Computed values

Compound, Space group, Theory, Unit cell volume (Z = 1) [Å³], Volume per atom [Å³]
LuInGa2O6, P-3m1, r2SCAN, 117.0, 11.70